Computed values

Formula, Space group, Theory, Remark, Theoretical min. direct gap [eV], Theoretical band gap including spin-orbit coupling [eV]
Tm3U2O10, C2/m, r2SCAN+U, 4f levels left out, 0.40, 0.29